DFT results

[DFT (r2SCAN)] La₄Au (space group I4/m): density of states at the Fermi energy including spin-orbit interaction = 1.09 per eV per atom